Calculated properties

At the r²SCAN level, Cu<sub>3</sub>B<sub>2</sub>P<sub>2</sub>O<sub>9</sub>(HPO<sub>4</sub>)(OH)<sub>2</sub> [Cc, no. 9] shows an elastic stiffness constant C<sub>46</sub> of 1.0 GPa.
According to r²SCAN, CuAl<sub>2</sub>CrTi<sub>2</sub>S<sub>8</sub> [Cm, no. 8] has a bulk elastic modulus of 96 GPa.
At the r2SCAN+rVV10 level, P4/mmm BaNb4O6(001) on P63/m Si3N4(10-10) (remark: this method failed a lab check: work of separation) shows a work per unit area to separate the interface into two free surfaces of 2.13 J m⁻².
According to r2SCAN+rVV10, LiBaLaBr<sub>6</sub> [P-31c, no. 163] has a 5p-projected electron count per Ba site in the occupied bands of 6.0, a band center ε_5p − E<sub>VBM</sub> of occupied Ba states of -11.02 eV, a 5d-projected electron count per La site in the occupied bands of 1.6, a 4f-projected electron count per La site in the occupied bands of 0.2, a band center ε_4f − E<sub>VBM</sub> of occupied La states of -0.56 eV and a 4p-projected electron count per Br site in the occupied bands of 5.6.
According to r2SCAN+rVV10 with HSE06 band edges, Sn replacing In (SnIn) in SrIn<sub>2</sub>S<sub>4</sub> [Fddd, no. 70] (Wyck. 32h, x/a = 0.12, y/b = 0.25, z/c = 0.49) has a zero-phonon line for hole capture in charge state 0 of 2.42 eV, a lattice reorganization energy λ (h⁺ capture, initial q = 0) of 0.81 eV, a mean phonon energy E<sub>ph</sub> for capture of a hole by the 0 charge state of 29 meV, a Huang–Rhys factor S (lower bound, hole capture, q = 0) of 28.2, a classical barrier height E<sub>b</sub> for nonradiative h⁺ capture at q = 0 of 0.80 eV and a peak emission energy E<sub>em</sub> for hole capture at charge 0 (if radiative) of 1.61 eV.
At the rSCAN level, VAu [P4/nmm] (at 8 GPa) shows a theoretical band gap of 0.00 eV.
At the HSEsol level, a sheet of WMoS4 shows an ionization potential of 6.29 eV.
According to r2SCAN shifted to the HSE06 gap, TlMgGaF<sub>6</sub> [Imma, no. 74] has a long-wavelength index of refraction of 1.55, an ε<sub>∞</sub> of 2.41, a refractive index at 589 nm of 1.57, an optical anisotropy Δn in the long-wavelength limit of 0.006, an optical birefringence at 589 nm of 0.006 and a V-number of 47.
According to GW (G0W0@PBE), HfSnSe<sub>4</sub> [P-3m1, no. 164] has a theoretical min. direct gap of 1.589 eV.
According to r2SCAN + SOC, holes in Ca<sub>2</sub>YNbO<sub>6</sub> [P2<sub>1</sub>/c, no. 14] has a Seebeck coefficient at 900 K and a carrier concentration of 1e+18 cm⁻³ of 863 μV/K, a Seebeck coefficient at 900 K and a carrier concentration of 1e+19 cm⁻³ of 664 μV/K, a Seebeck coefficient at 900 K and a carrier concentration of 1e+20 cm⁻³ of 466 μV/K and a Seebeck coefficient at 900 K and a carrier concentration of 1e+21 cm⁻³ of 268 μV/K.
According to r2SCAN + SOC, ordered Sr<sub>3</sub>Sb<sub>1.5</sub>As<sub>0.5</sub> [P2<sub>1</sub>/c, no. 14] has a r2SCAN+SOC band gap of 1.19 eV.
According to r2SCAN shifted to the HSE06 gap + SOC, RbLiPbCl<sub>4</sub> [P2<sub>1</sub>/m, no. 11] has a long-wavelength index of refraction of 1.85, an ε<sub>∞</sub> of 3.44, a refractive index at 589 nm of 1.91, an optical anisotropy Δn in the long-wavelength limit of 0.076, an optical birefringence at 589 nm of 0.083 and a V-number of 22.